First-principles data

* ZnIr5Ti6 (C2/m, monoclinic), 193Ir Mössbauer spectrum: DFT-r2SCAN ⟨δ⟩ relative to Ir metal 1.47 mm/s
* NiIr5 (Cm), 193Ir Mössbauer spectrum: DFT-r2SCAN ⟨δ⟩ relative to Ir metal 0.16 mm/s
* Ir7Zr3Si4 (C2/m, monoclinic), 193Ir Mössbauer spectrum: DFT-r2SCAN ⟨δ⟩ relative to Ir metal 0.15 mm/s
* Ir7Rh4Ni (P-1, triclinic), 193Ir Mössbauer spectrum: DFT-r2SCAN ⟨δ⟩ relative to Ir metal 0.38 mm/s
* ZnIr4Ca2P3 (P-4m2, tetragonal), 193Ir Mössbauer spectrum: DFT-r2SCAN ⟨δ⟩ relative to Ir metal 0.09 mm/s
* Ir6NpU (P4/mmm, tetragonal), 193Ir Mössbauer spectrum: DFT-r2SCAN ⟨δ⟩ relative to Ir metal 0.65 mm/s